Simulation summary

CaCuBi (P63/mmc, No. 194) was studied in r2SCAN+rVV10, where its volume of the conventional unit cell (Z = 2) equals 146.2 Å³.
Sc3AlN4 (P21/m, No. 11) was studied in PET-OMat-S (machine-learned potential), where its volume of the conventional unit cell equals 172.7 Å³ and its number of formula units Z equals 2.
Zr3Mo2Si3 (P63/mcm, No. 193) was studied in r2SCAN, where its volume of the conventional unit cell equals 271.9 Å³ and its number of formula units Z equals 2.
In2SnTe (I-42d, No. 122) was studied in r2SCAN, where its volume of the conventional unit cell (Z = 4) equals 584.8 Å³.
Ca3Zn3BiP2H3 (R3, No. 146) was studied in r2SCAN, where its volume of the conventional unit cell (hexagonal axes) equals 631.0 Å³ and its number of formula units Z equals 3.
Within revTPSS, Nb2Ni3Ge (P63/mmc, No. 194) is found to have a volume of the conventional unit cell (12 atoms) of 157.0 Å³.
CuVN2 (R-3m, No. 166) was studied in BLYP, where its volume of the conventional unit cell (hexagonal axes) equals 118.4 Å³, its number of atoms in the cell equals 12 and its volume per atom equals 9.871 Å³.
MoW6 (C2/m) was studied in WC, where its volume of the conventional unit cell (Z = 2) equals 220.6 Å³.